First-principles data

Ca3SiO4Cl2 in P21/c
functional: DFT-r2SCAN
unit-cell volume: 688.0 Å³
number of atoms in the cell: 40

Al2InNAs2 in P3m1
functional: DFT-PBEsol
unit-cell volume (Z = 2): 238.9 Å³
volume per atom: 19.91 Å³

SrGeF in R-3m
functional: DFT-r2SCAN
unit-cell volume (hexagonal axes): 375.9 Å³
number of formula units Z: 6

LiTi2In3 in P4/mmm
functional: DFT-r2SCAN
unit-cell volume (6 atoms): 112.1 Å³